Calculated properties

| crystal | symmetry | method | remark | result |
|---|---|---|---|---|
| MnNi6Zn | P4/mmm | r2SCAN meta-GGA | - | cell volume V 88.48 Å³; number of atoms in the cell 8 |
| Sn3STe2 | Cm | WC | - | unit cell volume 340.4 Å³; number of atoms in the cell 12 |
| CsFeF4 | P4/mmm | r2SCAN meta-GGA | - | volume of the conventional unit cell (Z = 1) 101.0 Å³ |
| Li2SO4 | Fddd | r2SCAN meta-GGA | - | unit cell volume (56 atoms) 561.0 Å³; volume per atom 10.02 Å³ |
| NiPtAu2 | P2/m | HSE06 hybrid DFT | - | unit-cell volume 63.04 Å³; number of atoms in the cell 4 |
| SrMg4Sc | F-43m | WC | - | unit cell volume 630.2 Å³; number of atoms in the cell 24; volume per atom 26.26 Å³ |
| NbMoN | Pmn21 | BEEF-vdW | - | cell volume 77.61 Å³; number of atoms in the cell 6 |
| Nb6IrPd | I4/mmm | r2SCAN+SOC | - | unit-cell volume 274.3 Å³; number of formula units Z 2; volume per atom 17.14 Å³ |
| Li2PbMg3O6 | C2/m | r2SCAN meta-GGA | - | cell volume 238.3 Å³; number of atoms in the cell 24; volume per atom 9.930 Å³ |
| SnGe2O3 | P4/mmm | MACE-MPA-0 (machine-learned potential) | - | cell volume 179.5 Å³; number of formula units Z 2; volume per atom 14.96 Å³ |
| L12 PuPd3 | - | r2SCAN meta-GGA | not the ground state | cell volume V (Z = 1) 70.51 Å³ |
| Cd3PtS4 | P-43m | r2SCAN+rVV10 | - | unit-cell volume (Z = 1) 190.2 Å³ |
| A15 Mo3Ga | Pm-3n | optB88-vdW | - | unit cell volume (Z = 2) 122.5 Å³ |
| Ge3In2S6 | R3m | r2SCAN+rVV10 | - | unit cell volume (hexagonal axes) 725.5 Å³; number of atoms in the cell 33; volume per atom 21.98 Å³ |
| Cd4SeTe3 | Pm | DFT (PBEsol) | - | unit cell volume 260.7 Å³; number of formula units Z 1; volume per atom 32.58 Å³ |
| HgCr2O4 | Fd-3m | r2SCAN+U | - | cell volume V (56 atoms) 658.0 Å³ |
| AgCdGaTe3 | Cc | PET-OMat-S (machine-learned potential) | - | volume of the unit cell (Z = 4) 799.7 Å³ |
| BaSrAsBr | R3m | vdW-DF2 | - | volume of the conventional unit cell (hexagonal axes, Z = 3) 463.2 Å³; volume per atom 38.60 Å³ |
| Na4BaAs2 | R-3m | DFT (PBEsol) | - | cell volume (hexagonal axes) 558.4 Å³; number of formula units Z 3 |
| Co2N | Pnnm | r2SCAN+rVV10 | - | unit cell volume (6 atoms) 54.42 Å³; volume per atom 9.070 Å³ |
| Sr2WO5 | C2/m | r2SCAN meta-GGA | - | volume of the unit cell 433.3 Å³; number of atoms in the cell 32; volume per atom 13.54 Å³ |
| Sc4GeS3 | I4/mmm | DFT (PBEsol) | - | volume of the conventional unit cell (Z = 2) 285.7 Å³; volume per atom 17.86 Å³ |
| SrAg5 | F-43m | MACE-MPA-0 (machine-learned potential) | - | unit cell volume 523.0 Å³; number of formula units Z 4 |
| Sr3CrN3 | P63/m | DFT (PBEsol) | - | unit cell volume 264.9 Å³; number of atoms in the cell 14 |